CdB2O4 in Cccm / DFT-PBEsol / unit cell volume 263.6 Å³ / number of atoms in the cell 28
Cs5HBr4 in I4/mmm / hybrid DFT (HSE06) / unit cell volume (Z = 2) 950.0 Å³ / volume per atom 47.50 Å³
C11b Ti2Pd / DFT (r2SCAN) / conventional cell volume (Z = 2) 95.58 Å³
LuTe2 in Immm / r2SCAN+rVV10 / unit-cell volume (12 atoms) 346.1 Å³